Calculated properties

At the DFT-r2SCAN level, SiGe3 [R3m] shows a cell volume V (hexagonal axes) of 529.4 Å³ and a number of formula units Z of 6.